Computed values

compound, space group, theory, result
Eu3GaSn2Sb, Cmce, PBE+U, volume of the conventional unit cell (Z = 8) 1905 Å³; volume per atom 34.01 Å³
NaCrS2, Fd-3m, r²SCAN, unit cell volume 1123 Å³; number of formula units Z 16
fcc Ar, Fm-3m, PBEsol+D3(BJ), volume of the unit cell 155.8 Å³; number of atoms in the cell 4
RbMnOSe, Pmmn, r²SCAN, conventional cell volume (16 atoms) 359.0 Å³
SrFeO(BO3), Pnma, r2SCAN+U, unit cell volume (Z = 4) 327.9 Å³
MoVS4, P2/m, vdW-DF-C09, unit cell volume 100.5 Å³; number of atoms in the cell 6; volume per atom 16.75 Å³
Cu9Mg2GaSn4Te16, P2, r2SCAN+rVV10, unit-cell volume (32 atoms) 920.0 Å³
Sr2RuNbO6, P4/mmm, PBEsol, unit-cell volume (10 atoms) 125.0 Å³